First-principles data

Nb8Cr in I4/mmm by PET-OMat-S (machine-learned potential) => cell volume V (18 atoms) 316.7 Å³, volume per atom 17.60 Å³
Ba2LaSbO6 in Fm-3m by r2SCAN => cell volume V (Z = 4) 649.9 Å³